[MACE-MPA-0 (machine-learned potential)] CaMnFeSi2 (I-4m2), Pt incorporated on the Fe sublattice, 1 in 5: substitutional energy = -1.29 eV
[r²SCAN] TaIrSi (Pnma), (110) surface, 6.5 Å film: specific surface energy = 2.85 J/m²
[r²SCAN] La0.875Sc0.125VO4 (I4_1/amd), random-alloy phase: atomic volume = 14.8 A^3/atom
[GGA-PBEsol] manganese aluminum (P4/mmm): lowest optical-branch frequency at the BZ center (negative for an imaginary mode) = 339.3 cm^-1
[r²SCAN] BaPbSc4O8 (Pm): average distance from the Sc site to its 4 nearest neighbors = 1.986 angstrom
[r²SCAN+rVV10] NbS2ICl (P-1): mass per unit volume = 4.21 g/cm3, ΔE vs. competing phases = 7 meV/atom, crystal binding energy relative to isolated atoms = 4.13 eV/atom
[r²SCAN] Sr2PdPtBi2 (Pc): lowest optical-branch frequency at the BZ center (negative for an imaginary mode) = 31.04 cm^-1
[r²SCAN] Ba3Mg2Zn (P4/mmm), neutral Ba-on-Mg antisite defect, 24-atom cell: DOS near E_F (about ±0.4 eV) = 0.908 states/eV per atom
[r²SCAN+rVV10] Na3La2NdTe6 (C2/m): m_e* (5° from c*) = 0.55 m₀, effective electron mass m*_e (⊥ to that direction) = 0.47 m₀
[r²SCAN+U shifted to the HSE06 gap] Fe9Ti7O24 (P1): computed E_onset − E_g = 0.09 eV, optical absorption edge at 10 μm⁻¹ (direct transitions only) = 1.81 eV, α_direct at λ = 589 nm = 1.9 per μm, ideal PCE at 0.5 μm absorber thickness (direct transitions only) = 27.2 %
[r²SCAN] BaPd2F11 (I4/mcm): nearest-neighbour Pd–F distance = 1.83 angstrom, nearest-neighbour Ba–F distance = 2.67 angstrom
[r²SCAN+rVV10] monolayer SnS contacted by Sb (0001): unrelaxed interfacial cleavage energy = 0.338 J/m², interlayer distance = 3.194 angstrom, contact work function = 4.245 eV, vacuum level with the sheet relative to that without it = -0.089 eV